Calculated properties

With PET-MAD-S 1.6 (machine-learned potential), we obtain for TaNbPd (space group P4/nmm) a cell volume (Z = 2) of 102.2 Å³ and a volume per atom of 17.04 Å³.